Calculated properties

## ordered Sn0.5Ge0.5Se2 (space group P-3m1), aluminum at the tin position (Al(Sn)), 1/4 substitution
MACE-MPA-0 (machine-learned potential) results
remark: doubtful: it includes the strain energy of another functional's geometry
substitutional energy: -0.64 eV

## ordered W0.5Mo0.5N (space group P3m1), sulfur at the nitrogen position (S(N)) (site 3 of 4), 1/16 substitution
revPBE results
remark: doubtful: it includes the strain energy of another functional's geometry
substitutional energy: 2.04 eV

## wurtzite BP (space group P63mc), gallium at the boron position (Ga(B)), 1/18 substitution
PBE results
substitutional energy: 1.87 eV

## MgAg (space group P4/mmm), platinum at the silver position (Pt(Ag)), biaxial ε∥ = +1.5% on (001), doping level 1/16
PBE results
substitutional energy: -1.25 eV

## TaSiC2 (space group P63mc), indium at the silicon position (In(Si)), 1/8 substitution
RPBE results
remark: doubtful: it includes the strain energy of another functional's geometry
substitutional energy: 1.73 eV

## Se (space group P3121), substitutional phosphorus (P(Se)), 1/27 substitution
PBE+D3 results
remark: doubtful: it includes the strain energy of another functional's geometry
substitutional energy: 0.55 eV

## InGaAl2O6 (space group R3), silicon at the gallium position (Si(Ga)), 1/4 substitution
PBE results
substitutional energy: -0.12 eV

## SiGe (space group P21/m), S substituting for Ge (next to 3 Ge and 1 Si), under +2% of biaxial strain in the (001) plane ({110} on the underlying cubic axes), 1 in 16
LDA results
remark: doubtful: it includes the strain energy of another functional's geometry
substitutional energy: 0.90 eV

## InGaPAs (space group R3m), germanium at the phosphorus position (Ge(P)), 1/7 substitution
SevenNet-l3i5 (machine-learned potential) results
substitutional energy: 0.92 eV

## Mg2BeZn2S5 (space group R3m), As substituting for S (next to 1 Be and 3 Zn), 1 in 20
LDA results
remark: doubtful: it includes the strain energy of another functional's geometry
substitutional energy: 3.18 eV

## ZrOsP (space group P31m), selenium at the phosphorus position (Se(P)) (next to 6 Os and 3 Zr), 1/9 substitution
r²SCAN results
substitutional energy: 1.89 eV

## ordered Cd0.5Zn0.5Te (space group R3m), antimony at the cadmium position (Sb(Cd)), 1/7 substitution
MACE-MPA-0 (machine-learned potential) results
substitutional energy: 1.96 eV

## TaAl3 (space group Cmmm), hafnium at the tantalum position (Hf(Ta)), 1/9 substitution
r²SCAN results
substitutional energy: -0.31 eV

## TaInS2 (space group P3m1), oxygen at the sulfur position (O(S)), 1/18 substitution
SevenNet-l3i5 (machine-learned potential) results
substitutional energy: -1.03 eV

## GaAl2P3 (space group Imm2), silicon at the phosphorus position (Si(P)) (next to 2 Al and 2 Ga), 1/15 substitution
PBEsol results
substitutional energy: 2.26 eV

## layered hexagonal AlN (space group P63/mmc), gallium at the aluminum position (Ga(Al)), 1/16 substitution
PET-OMat-S+D3(BJ) (machine-learned potential) results
substitutional energy: 2.37 eV

## W6Re (space group P-1), Mo substituting for Re, 1 in 4
LDA results
remark: doubtful: it includes the strain energy of another functional's geometry
substitutional energy: -0.29 eV

## CuIn2Al3O8 (space group P1), tin at the indium position (Sn(In)) (site 2 of 2), 1/4 substitution
PBE results
substitutional energy: 1.10 eV

## GaAlPSb (space group R3m), germanium at the phosphorus position (Ge(P)), 1/7 substitution
PBEsol results
substitutional energy: 0.78 eV

## HfSnS4 (space group P2/m), Nb substituting for Hf, under +1.5% of biaxial strain in the (100) plane ({0001} on the underlying hexagonal axes), 1 in 4
r²SCAN results
remark: doubtful: it includes the strain energy of another functional's geometry
substitutional energy: 2.10 eV

## Zr2CN (space group R-3m), oxygen at the nitrogen position (O(N)), 1/7 substitution
r²SCAN results
substitutional energy: -1.91 eV

## Cd3ZnS3Se (space group Pm), silver at the zinc position (Ag(Zn)), 1/4 substitution
SCAN results
remark: doubtful: it includes the strain energy of another functional's geometry
substitutional energy: 2.43 eV

## TaMoS2Se2 (space group P-6m2), phosphorus at the sulfur position (P(S)), 1/8 substitution
PET-OMAD-S (machine-learned potential) results
remark: doubtful: it includes the strain energy of another functional's geometry
substitutional energy: 1.26 eV

## ordered GaTe0.5Se0.5 (space group R3m), tin at the gallium position (Sn(Ga)) (next to 1 Ga and 3 Se), 1/14 substitution
LDA results
remark: doubtful: it includes the strain energy of another functional's geometry
substitutional energy: 1.08 eV